First-principles data

tetragonal HfNbCu [P4/nmm, #129] by r2SCAN -> unit cell volume 102.8 Å³, number of atoms in the cell 6
monoclinic Ti2GeO6 [C2/m, #12] by HSE06 -> volume of the unit cell 188.6 Å³, number of atoms in the cell 18
Cu2ZnSnSe4 [I-42m] by PET-OMat-S (machine-learned potential) -> unit cell volume 381.9 Å³, number of formula units Z 2
orthorhombic RuBi2 [Pnnm, #58] by SOGGA -> volume of the unit cell (Z = 2) 139.1 Å³
monoclinic cerium(III) carbodiimide [C2/m, #12] by r2SCAN -> unit cell volume (22 atoms) 319.4 Å³
Ca2VN3 [C2/c] by PET-OMat-S+D3(BJ) (machine-learned potential) -> volume of the conventional unit cell 337.4 Å³, number of formula units Z 4, volume per atom 14.06 Å³
tetragonal Zr3Mn2Pd [P4/mmm, #123] by r2SCAN -> unit-cell volume (Z = 1) 112.8 Å³
orthorhombic SiGe [Imm2, #44] by rSCAN -> unit-cell volume 256.9 Å³, number of formula units Z 6, volume per atom 21.41 Å³
monoclinic Ag5Pb2O6 [C2/m, #12] by r2SCAN -> unit cell volume (Z = 2) 408.7 Å³
CuInCr4Te8 [F-43m] by r²SCAN+rVV10 -> unit cell volume (56 atoms) 1495 Å³
triclinic GdAg16In14GaSe16S16 [P1, #1] by r²SCAN+rVV10 -> volume of the conventional unit cell 1645 Å³, number of formula units Z 1
orthorhombic Cu2PbS2Se [Imm2, #44] by PBEsol -> unit cell volume (12 atoms) 257.8 Å³, volume per atom 21.48 Å³
La2Ni3Ge5 [Ibam] by r2SCAN -> unit cell volume 706.0 Å³, number of atoms in the cell 40, volume per atom 17.65 Å³
TaCrN2 [P-6] by PBEsol -> cell volume V (12 atoms) 119.8 Å³, volume per atom 9.984 Å³
PbS2 [Pnnm] by PET-OMat-S (machine-learned potential) -> conventional cell volume 172.9 Å³, number of formula units Z 2, volume per atom 28.82 Å³
Sr2YMnO5 [Pnma] by r²SCAN+U -> conventional cell volume (36 atoms) 500.4 Å³, volume per atom 13.90 Å³
rhombohedral NaLaSe2 [R-3m, #166] by r2SCAN -> unit cell volume (hexagonal axes) 343.1 Å³, number of atoms in the cell 12
LaSi2TaO8 [I-4m2] by MACE-MPA-0 (machine-learned potential) -> unit cell volume (24 atoms) 290.4 Å³
SnSiO4 [C2] by SevenNet-l3i5 (machine-learned potential) -> unit cell volume 444.6 Å³, number of atoms in the cell 24
monoclinic Ca5GeP2 [P2_1/m, #11] by r2SCAN -> unit cell volume (Z = 4) 850.6 Å³
tetragonal niobium monophosphide [I4_1md, #109] by PBEsol -> unit-cell volume 124.3 Å³, number of formula units Z 4
tetragonal Hg3ICl [I4mm, #107] by rev-vdW-DF2 -> unit cell volume (10 atoms) 378.2 Å³
orthorhombic ordered Hg0.25Mg0.75Te [Pmm2, #25] by HSE06 -> unit-cell volume 272.7 Å³, number of atoms in the cell 8
tetragonal ordered Rb0.5K0.5P3 [I422, #97] by MACE-MPA-0 (machine-learned potential) -> cell volume (16 atoms) 499.7 Å³